With DFT (r2SCAN), we obtain for Nb4VRu5 (space group #123) an Im ε_inter at ħω = 3 eV of 31 and an Im ε_inter at ħω = 5 eV of 16. Calculations on V2ReS3Se3 (space group #8) (using the Mo2ReS3Se3 cell parameters) with PBEsol+DMFT yield a maximum long-time d-shell magnetic moment in the paramagnetic phase of 0.407 μB, a max. d-shell μ_inst of 1.827 μB and a quasiparticle mass enhancement of 1.433. With DFT (r2SCAN), we obtain for a (10-10) slab of langasite-type calcium tantalum aluminum silicate (top layer O, then Ca, from the bulk band edges) an E_vac − E_VBM of 7.85 eV. Calculations on La4PS3 (space group Pm-3m) with r2SCAN+rVV10 yield a mean atoms-in-molecules (AIM) charge on La of 1.62 e, a mean atoms-in-molecules (AIM) charge on P of -1.85 e and a mean atoms-in-molecules (AIM) charge on S of -1.54 e.